{"formula": "InScPbCa", "sg": "F-43m", "xc": "MS2", "calculated electronic band gap [eV]": 0.0}
{"formula": "Ga2Si2S7", "sg": "C2/m", "xc": "DFT (PBEsol)", "effective mass of electrons [m_0]": 0.66}
{"formula": "WMnCeNaO6", "sg": "R3m", "xc": "r²SCAN+U", "separation of the two highest valence bands in the VBM spin channel [eV]": 0.17}
{"formula": "Sn3HfS3Se5", "sg": "P3m1", "xc": "HSE06 hybrid DFT", "remark": "doubtful: it includes the strain energy of another functional's geometry", "formation energy per atom [eV atom⁻¹]": -0.7}
{"formula": "MgHgSn2P4", "sg": "I-4", "case": "Li on Hg's site, in the growth that favours it most", "xc": "r²SCAN+rVV10 with HSE06 band edges", "formation energy for EF in the middle of the band gap [eV]": 0.34}
{"formula": "CuBaSeF", "sg": "P4/nmm", "xc": "r2SCAN meta-GGA", "ρ_calc [g/cm³]": 6.07, "formation energy with respect to competing phases [meV/atom]": -26, "atomization energy per atom [eV atom⁻¹]": 4.59}
{"formula": "Sn2InSr", "sg": "P4/mmm", "xc": "r2SCAN meta-GGA", "single-crystal elastic constant C11 [GPa]": 60.2, "single-crystal elastic constant C12 [GPa]": 31.4, "single-crystal elastic constant C13 [GPa]": 20.4, "single-crystal elastic constant C33 [GPa]": 101, "single-crystal elastic constant C44 [GPa]": 18.7, "single-crystal elastic constant C66 [GPa]": 17.9}
{"formula": "KH4F5", "sg": "I41/a", "case": "holes", "xc": "r²SCAN+SOC", "remark": "The holes are so heavy that they may hop rather than move in bands, which the calculation assumes", "Seebeck coefficient α for a doping density of 1e+18/cm³ at 600 K [μV K⁻¹]": 935, "Seebeck coefficient α for a doping density of 1e+19/cm³ at 600 K [μV K⁻¹]": 737, "Seebeck coefficient α for a doping density of 1e+20/cm³ at 600 K [μV K⁻¹]": 538, "Seebeck coefficient α for a doping density of 1e+21/cm³ at 600 K [μV K⁻¹]": 340}
{"formula": "CoMnYP2", "sg": "I-4m2", "xc": "r2SCAN meta-GGA", "EFG tensor eigenvalue Vzz for Co [×10²¹ V/m²]": -1.26, "EFG asymmetry (Co)": 0.00, "abs(CQ) for Co [MHz]": 12.8, "position of the highest-frequency peak in the cobalt NQR spectrum [MHz]": 2.75, "EFG tensor eigenvalue Vzz for P [×10²¹ V/m²]": 5.18, "EFG asymmetry (P)": 0.53}
{"formula": "ScFeF6", "sg": "R-3", "xc": "r²SCAN+U", "convex hull distance ΔE_hull [meV/atom]": 8, "ρ_calc [g/cm³]": 3.18}
{"formula": "Ir2NaRb3O9", "sg": "P63/mmc", "xc": "r2SCAN meta-GGA", "orbital-resolved DOS at EF for Ir 5d (eV⁻¹ per Ir atom)": 1.50, "orbital-resolved DOS at EF for O 2p (eV⁻¹ per O atom)": 0.55}
{"formula": "Pd14GaSn", "sg": "P4/mmm", "xc": "r2SCAN meta-GGA", "orbital-resolved DOS at EF for Pd 4d (eV⁻¹ per Pd atom)": 0.90, "orbital-resolved DOS at EF for Ga 4s (eV⁻¹ per Ga atom)": 0.053, "orbital-resolved DOS at EF for Ga 4p (eV⁻¹ per Ga atom)": 0.19, "orbital-resolved DOS at EF for Sn 5s (eV⁻¹ per Sn atom)": 0.073, "orbital-resolved DOS at EF for Sn 5p (eV⁻¹ per Sn atom)": 0.22}
{"formula": "In3Hg2Ag3Te8", "sg": "P-4", "xc": "r²SCAN+rVV10", "remark": "may be too low, without LO-TO splitting", "highest phonon frequency ω_max [cm⁻¹]": 176}
{"formula": "AuPO4", "sg": "C2/c", "case": "holes", "xc": "HSE06+SOC", "Seebeck coefficient α for a doping density of 1e+18/cm³ at 900 K [μV K⁻¹]": 834, "Seebeck coefficient α for a doping density of 1e+19/cm³ at 900 K [μV K⁻¹]": 636, "Seebeck coefficient α for a doping density of 1e+20/cm³ at 900 K [μV K⁻¹]": 437, "Seebeck coefficient α for a doping density of 1e+21/cm³ at 900 K [μV K⁻¹]": 236}
{"formula": "hexagonal Nb2AlC(0001) deposited on tetragonal Cu2ZnGeS4(001)", "xc": "r²SCAN+rVV10", "remark": "this method failed a lab check: work of separation", "separation work [J m⁻²]": 3.21}
{"formula": "PbS", "sg": "Cmcm", "case": "p-type carriers", "xc": "r²SCAN+SOC", "remark": "The undoped crystal's own electrons and holes change the coefficient by 10 μV/K or more up to 10¹⁸ per cm³ at 900 K, and the second set's often at heavier doping and lower temperature too. Those values hang on the gap, and on giving electrons and holes the same relaxation time. r2SCAN usually makes a gap too narrow. HSE06 gives these bands a gap of 1.29 eV", "Seebeck coefficient α for a doping density of 1e+18/cm³ at 300 K [μV K⁻¹]": 454, "Seebeck coefficient α for a doping density of 1e+19/cm³ at 300 K [μV K⁻¹]": 266, "Seebeck coefficient α for a doping density of 1e+20/cm³ at 300 K [μV K⁻¹]": 126, "Seebeck coefficient α for a doping density of 1e+21/cm³ at 300 K [μV K⁻¹]": 35}